{"formula": "triclinic CuO24P6Sn2Ti3", "sg": "No. 1", "xc": "r²SCAN+U", "electron density of states mass [m_e]": 6.6, "effective density of conduction states at 300 K [per cm³]": 4.2e+20, "distance to the next conduction band of its spin [eV]": 0.94, "distance to the conduction bottom of the other spin [eV]": 1.01, "hole mass [m_e]": 40, "hole density of states mass [m_e]": 12}
{"formula": "tetragonal AuLaOTe", "sg": "No. 129", "xc": "r2SCAN", "electron density of states mass [m_e]": 0.28, "effective density of conduction states at 300 K [per cm³]": 3.7e+18, "distance to the next conduction band [eV]": 0.63, "hole mass [m_e]": 0.46, "hole density of states mass [m_e]": 1.3, "effective density of valence states at 300 K [per cm³]": 3.8e+19}
{"formula": "monoclinic Hf2N2O", "sg": "No. 15", "xc": "r2SCAN", "electron density of states mass [m_e]": 3.4, "effective density of conduction states at 300 K [per cm³]": 1.6e+20, "distance to the next conduction band [eV]": 0.02, "hole mass [m_e]": 1.9, "hole density of states mass [m_e]": 2.8, "effective density of valence states at 300 K [per cm³]": 1.2e+20}
{"formula": "C22H32Cl2Cu2N6O10", "sg": "P-1", "xc": "r²SCAN+rVV10", "electron density of states mass [m_e]": 16, "effective density of conduction states at 300 K [per cm³]": 1.6e+21, "distance to the next conduction band of its spin [eV]": 0.73, "hole density of states mass [m_e]": 16, "effective density of valence states at 300 K [per cm³]": 1.6e+21, "distance to the next valence band of its spin [eV]": 0.17}
{"formula": "orthorhombic CaGe4O12Y2", "sg": "No. 67", "xc": "r2SCAN", "electron density of states mass [m_e]": 0.45, "effective density of conduction states at 300 K [per cm³]": 7.4e+18, "distance to the next conduction band [eV]": 1.28, "hole mass [m_e]": 3.5, "hole density of states mass [m_e]": 6.1, "effective density of valence states at 300 K [per cm³]": 3.7e+20}
{"formula": "C24H16CoN10Se2", "sg": "P-1", "xc": "r²SCAN+rVV10", "electron density of states mass [m_e]": 5.4, "effective density of conduction states at 300 K [per cm³]": 3.2e+20, "distance to the next conduction band of its spin [eV]": 0.39, "distance to the conduction bottom of the other spin [eV]": 0.45, "hole mass [m_e]": 4.9, "hole density of states mass [m_e]": 2.9}
{"formula": "Zn2Ge3O8", "sg": "C2/m", "xc": "r2SCAN", "electron density of states mass [m_e]": 0.29, "effective density of conduction states at 300 K [per cm³]": 4e+18, "distance to the next conduction band [eV]": 3.69, "hole mass [m_e]": 2.0, "hole density of states mass [m_e]": 4.0, "effective density of valence states at 300 K [per cm³]": 2e+20}
{"formula": "monoclinic Tl2AgU2Te6 (thallium silver uranium telluride)", "sg": "No. 12", "xc": "r²SCAN+rVV10", "electron density of states mass [m_e]": 1.8, "effective density of conduction states at 300 K [per cm³]": 6.1e+19, "distance to the next conduction band of its spin [eV]": 0.04, "hole mass [m_e]": 4.2, "hole density of states mass [m_e]": 4.2, "effective density of valence states at 300 K [per cm³]": 2.2e+20}
{"formula": "monoclinic LiCuRuF6 (lithium copper ruthenium fluoride)", "sg": "No. 7", "xc": "r2SCAN", "electron density of states mass [m_e]": 8.3, "effective density of conduction states at 300 K [per cm³]": 6e+20, "distance to the next conduction band of its spin [eV]": 0.00, "distance to the conduction bottom of the other spin [eV]": 1.79, "hole mass [m_e]": 8.0, "hole density of states mass [m_e]": 4.4}
{"formula": "cubic K2NaRhF6 (potassium sodium rhodium fluoride)", "sg": "No. 225", "xc": "r2SCAN", "electron density of states mass [m_e]": 4.7, "effective density of conduction states at 300 K [per cm³]": 2.6e+20, "distance to the next conduction band [eV]": 0.28, "hole mass [m_e]": 9.7, "hole density of states mass [m_e]": 29, "effective density of valence states at 300 K [per cm³]": 3.8e+21}
{"formula": "rhombohedral AlPSeZn", "sg": "No. 160", "xc": "r2SCAN", "electron density of states mass [m_e]": 0.85, "effective density of conduction states at 300 K [per cm³]": 2e+19, "distance to the next conduction band [eV]": 0.47, "hole mass [m_e]": 0.62, "hole density of states mass [m_e]": 1.7, "effective density of valence states at 300 K [per cm³]": 5.4e+19}
{"formula": "C16H13BrN4O4S", "sg": "P-1", "xc": "r²SCAN+rVV10", "electron density of states mass [m_e]": 11, "effective density of conduction states at 300 K [per cm³]": 8.9e+20, "distance to the next conduction band [eV]": 0.03, "hole mass [m_e]": 7.6, "hole density of states mass [m_e]": 6.7, "effective density of valence states at 300 K [per cm³]": 4.3e+20}
{"formula": "triclinic C21H16FN", "sg": "No. 2", "xc": "r²SCAN+rVV10", "electron density of states mass [m_e]": 7.1, "effective density of conduction states at 300 K [per cm³]": 4.7e+20, "distance to the next conduction band [eV]": 0.00, "hole mass [m_e]": 7.1, "hole density of states mass [m_e]": 6.3, "effective density of valence states at 300 K [per cm³]": 4e+20}
{"formula": "monoclinic strontium orthotellurate", "sg": "No. 14", "xc": "r2SCAN", "electron density of states mass [m_e]": 0.49, "effective density of conduction states at 300 K [per cm³]": 8.5e+18, "distance to the next conduction band [eV]": 0.24, "hole mass [m_e]": 5.3, "hole density of states mass [m_e]": 9.6, "effective density of valence states at 300 K [per cm³]": 7.5e+20}
{"formula": "trigonal RbPbPmCl6 (rubidium lead promethium chloride)", "sg": "No. 163", "xc": "r²SCAN+rVV10", "electron density of states mass [m_e]": 13, "effective density of conduction states at 300 K [per cm³]": 1.2e+21, "distance to the next conduction band [eV]": 0.00, "hole mass [m_e]": 14, "hole density of states mass [m_e]": 19, "effective density of valence states at 300 K [per cm³]": 2e+21}
{"formula": "stannite-type copper manganese tin selenide", "xc": "r2SCAN", "electron density of states mass [m_e]": 0.082, "effective density of conduction states at 300 K [per cm³]": 5.9e+17, "distance to the next conduction band of its spin [eV]": 1.22, "hole mass [m_e]": 1.0, "hole density of states mass [m_e]": 1.6, "effective density of valence states at 300 K [per cm³]": 5.3e+19}